{"compound": "Hf₃VTe₈", "space_group": "R3̄m, #166", "method": "DFT (LDA)", "remark": "doubtful", "density of states within about 0.4 eV of the Fermi energy [states/eV per atom]": 0.489, "highest spin magnetic moment among all atomic sites [μ_B]": 1.287}
{"compound": "NdRh₆Ge₄", "space_group": "P6̄m2, #187", "system": "P = 8 GPa", "method": "DFT (r2SCAN)", "density of states within about 0.4 eV of the Fermi energy [states/eV per atom]": 0.375}
{"compound": "B7N3As2Sb2", "space_group": "R3m", "method": "GFN1-xTB (tight binding)", "density of states within about 0.4 eV of the Fermi energy [states/eV per atom]": 0.088}
{"compound": "ω-Ta", "space_group": "P6/mmm", "method": "r2SCAN-L", "density of states within about 0.4 eV of the Fermi energy [states/eV per atom]": 1.006}
{"compound": "La₄AlPt₃Ge₄", "space_group": "C2, #5", "method": "optB86b-vdW", "density of states within about 0.4 eV of the Fermi energy [states/eV per atom]": 0.676}
{"compound": "TaMn2Fe2Cd", "space_group": "C2", "method": "AM05", "density of states within about 0.4 eV of the Fermi energy [states/eV per atom]": 0.976, "spin polarisation in the vicinity of the Fermi level [%]": 23.27, "highest spin magnetic moment among all atomic sites [μ_B]": 1.402}
{"compound": "Fe₅B₂Si", "space_group": "I4/mcm, #140", "method": "OFR2", "density of states within about 0.4 eV of the Fermi energy [states/eV per atom]": 0.726, "spin polarisation in the vicinity of the Fermi level [%]": -38.17, "highest spin magnetic moment among all atomic sites [μ_B]": 2.292}
{"compound": "Sc₄ZrO", "space_group": "P1̄, #2", "method": "DFT (LDA)", "density of states within about 0.4 eV of the Fermi energy [states/eV per atom]": 1.181}
{"compound": "Ni₂SSe", "space_group": "I4̄m2, #119", "method": "SCAN", "density of states within about 0.4 eV of the Fermi energy [states/eV per atom]": 0.575}
{"compound": "VIr₃", "space_group": "Pm3̄m, #221", "system": "titanium replacing iridium, 1 of 24 replaced", "method": "DFT (r2SCAN)", "density of states within about 0.4 eV of the Fermi energy [states/eV per atom]": 0.622}
{"compound": "Ag₃Zn₂Al₆", "space_group": "R3̄m, #166", "system": "tin replacing zinc, 1 of 8 replaced", "method": "DFT (r2SCAN)", "density of states within about 0.4 eV of the Fermi energy [states/eV per atom]": 0.313}
{"compound": "In₃S₄", "space_group": "Fd3̄m, #227", "method": "hybrid DFT (HSE06)", "density of states within about 0.4 eV of the Fermi energy [states/eV per atom]": 0.292}
{"compound": "Hf₂ZrRhAu₂Al₃", "space_group": "Amm2, #38", "system": "neutral hafnium on the gold site, 36-atom supercell", "method": "hybrid DFT (HSE06)", "density of states within about 0.4 eV of the Fermi energy [states/eV per atom]": 0.420}
{"compound": "CuIn₂Bi₂", "space_group": "C2/c, #15", "method": "DFT (r2SCAN)", "remark": "doubtful", "density of states within about 0.4 eV of the Fermi energy [states/eV per atom]": 0.374}
{"compound": "Ba₃Mg₄Zn₄", "space_group": "I4̄2m, #121", "system": "neutral zinc vacancy, 33-atom supercell", "method": "r2SCAN+SOC", "density of states within about 0.4 eV of the Fermi energy [states/eV per atom]": 0.757}
{"compound": "In₆GaBi", "space_group": "P4/mmm, #123", "system": "cadmium replacing indium (next to 4 Ga and 8 In), 1 of 24 replaced", "method": "DFT (LDA)", "density of states within about 0.4 eV of the Fermi energy [states/eV per atom]": 0.421}